[r2SCAN] Fe2RuSi [#99]: unit cell volume = 47.80 Å³, number of atoms in the cell = 4
[SevenNet-l3i5+D3(BJ) (machine-learned potential)] orthorhombic strontium zirconium trioxide [#62]: volume of the unit cell (20 atoms) = 281.4 Å³
[r2SCAN+rVV10] Hf2CoCu3Al2 [P3m1]: unit-cell volume (Z = 1) = 116.9 Å³
[r2SCAN] V3Cr2B6 [Cmmm]: volume of the unit cell = 183.7 Å³, number of atoms in the cell = 22
[AM05] RbCaSbCl6 [#149]: unit cell volume (Z = 1) = 314.8 Å³
[r2SCAN] Li2Cu(CN)3 [Cm]: volume of the unit cell (18 atoms) = 234.0 Å³, volume per atom = 13.00 Å³
[PET-OMat-S (machine-learned potential)] Ge3Si7 [R3m]: unit cell volume (hexagonal axes) = 638.6 Å³, number of formula units Z = 3
[MACE-MPA-0 (machine-learned potential)] ordered Na0.5K0.5NbO3 [#146]: unit cell volume (hexagonal axes) = 403.3 Å³, number of atoms in the cell = 30
[r2SCAN+rVV10] C18H12N2O2 [#2]: unit cell volume = 639.9 Å³, number of atoms in the cell = 68
[PBEsol] Ti3InB4 [#47]: volume of the conventional unit cell = 86.27 Å³, number of formula units Z = 1, volume per atom = 10.78 Å³
[r2SCAN+U] AgMnCl3 [#148]: unit cell volume (hexagonal axes, 30 atoms) = 685.5 Å³
[PET-OMat-S (machine-learned potential)] cubic perovskite SrNbO3 [Pm-3m]: cell volume V = 68.38 Å³, number of atoms in the cell = 5, volume per atom = 13.68 Å³
[PET-OMAD-S (machine-learned potential)] TiWO5 [#25]: volume of the conventional unit cell (14 atoms) = 182.2 Å³
[HSE06+D3(BJ)] ZrTi2S3Se3 [#156]: cell volume V (9 atoms) = 181.2 Å³
[r2SCAN] C15 CeOs2: unit cell volume (Z = 8) = 437.5 Å³
[r2SCAN] α-BIBO: cell volume (20 atoms) = 227.0 Å³
[r2SCAN] Ba3LaGaIr2O12 [#160]: volume of the unit cell (hexagonal axes, Z = 3) = 742.7 Å³
[PET-OMat-S (machine-learned potential)] YbIn [#221]: volume of the conventional unit cell = 51.27 Å³, number of atoms in the cell = 2
[EAM (force field)] Ta3W5 [#123]: unit cell volume (Z = 1) = 132.2 Å³
[r2SCAN+D3(BJ)-ATM] rhombohedral moly disulfide: cell volume V (hexagonal axes, 9 atoms) = 163.0 Å³
[PET-OMat-S (machine-learned potential)] lithium gallium disulfide (LiGaS2) [#38]: unit-cell volume = 656.6 Å³, number of atoms in the cell = 32
[PBEsol] wurtzite GaP [P63mc]: volume of the unit cell (Z = 2) = 82.05 Å³
[PBEsol] Zr2As3Se [#99]: cell volume V = 113.5 Å³, number of formula units Z = 1
[LDA] BaPbHf2O6 [#25]: cell volume V (Z = 1) = 138.4 Å³
[SevenNet-0 (machine-learned potential)] Pb2ZrTiO6 [P4/mmm]: unit cell volume (10 atoms) = 137.0 Å³, volume per atom = 13.70 Å³
[PBEsol] Nb2WVC4 [Cm]: unit cell volume = 168.4 Å³, number of formula units Z = 2
[r2SCAN] Ra5SbSe4 [#12]: unit cell volume (Z = 4) = 1642 Å³, volume per atom = 41.04 Å³
[PET-MAD-S 1.6 (machine-learned potential)] In2Au4SbBi [#66]: conventional cell volume (32 atoms) = 753.4 Å³
[PBEsol] Hf2TiN3 [#71]: conventional cell volume (12 atoms) = 129.0 Å³
[r2SCAN+SOC] TaNbWMo [#139]: unit-cell volume = 267.5 Å³, number of formula units Z = 4
[SevenNet-0 (machine-learned potential)] ordered Ba0.5Ca0.5TiO3 [#123]: volume of the conventional unit cell = 124.4 Å³, number of atoms in the cell = 10
[r2SCAN] Sc2ZrPdPt2 [#15]: cell volume (Z = 4) = 449.9 Å³